Computed values

[r2SCAN] hexagonal ordered Cd0.0625Zn0.9375 [P-6m2]: unit cell volume = 242.2 Å³, number of atoms in the cell = 16
[r2SCAN] WC-type HfS [P-6m2]: unit cell volume (2 atoms) = 34.31 Å³, volume per atom = 17.16 Å³